Simulation summary

[r²SCAN+rVV10] Rb6ZnS4 (P63mc): net magnetic moment = 0.00 μB/formula unit